First-principles data

orthorhombic WPuRbO6 [Imma, orthorhombic] by DFT (r2SCAN) => average electron effective mass 14.00 mₑ